First-principles data

We ran r²SCAN on the strontium hafnium oxide SrHfO3 [R-3] and found that its cell volume per atom is 14.8 Å³/atom.
When the sodium indium gallium bromide NaInGa2Br8 [P-3] is calculated with r²SCAN+rVV10 shifted to the HSE06 gap, the ordinary index no at 589 nm (E ⊥ c) is 1.96 and the nc(589 nm) is 1.94.
When the lithium lanthanum germanide Li8La7Ge10 [Cmmm] is calculated with r²SCAN, the average Bader volume per Li atom is 3.6 Å3, the average Bader volume per La atom is 24.4 Å3 and the average Bader volume per Ge atom is 34.1 Å3.
When Br2CoO3Sb2 [P-1] is calculated with HSE, the calculated energy band gap of an isolated layer is 3.62 eV.
When the Ag-Sc-In compound AgSc2In [P4/mmm] is calculated with GGA-PBEsol, the minimum optical phonon frequency ω_min at the Γ point (imaginary modes negative) is 13.66 cm⁻¹.
We ran r²SCAN on the Mg-Cu-Zn compound Mg2CuZn [P4/mmm] and found that its Cu 3d partial density of states at the Fermi level per eV per Cu atom is 0.049 and its Zn 3d partial density of states at the Fermi level per eV per Zn atom is 0.004.
We ran r²SCAN+rVV10 on the radium magnesium arsenide RaMgAs2 [Fmm2] and found that its density of states at the Fermi level with spin-orbit coupling is 0.06 per eV per atom.
When the rubidium potassium zinc antimonide Rb2K2ZnSb2 [R-3m] is calculated with r²SCAN+rVV10 shifted to the HSE06 gap, the ordinary index no at 589 nm (E ⊥ c) is 2.53 and the nc(589 nm) is 3.57.
We ran GGA-PBEsol on CaTiTeO6 [P312] and found that its ΘD (elastic) is 474.2 K.
We ran r²SCAN+rVV10 on cubic TiIr3(100)/tetragonal Cu2ZnGeSe4(001) and found that its shortest interfacial contact distance is 2.57 angstrom and its interface dipole is 0.357 eV.
We ran r²SCAN on the Ni-Ru-Ga compound Ni9RuGa2 [P4/mmm] and found that its (ρλ)_max (worst transport axis) is 12.4 ×10⁻¹⁶ Ω m² and its current spin polarization is 57 %.
We ran r²SCAN on the Ca-Pd-Zn-Ga compound Ca2PdZn3Ga4 [P-4m2] and found that its ε″ (interband, 3 eV) is 11 and its ε″ (interband, 5 eV) is 5.9.